Simulation summary

Task: estimate the r2SCAN+U result for monoclinic Y2AlCrO6 (P2_1/c, no. 14).
Answer: electron density of states mass 5.5 m_e, effective density of conduction states at 300 K 3.3e+20 per cm³, distance to the next conduction band of its spin 0.00 eV, hole mass 5.8 m_e, hole density of states mass 5.1 m_e and effective density of valence states at 300 K 2.9e+20 per cm³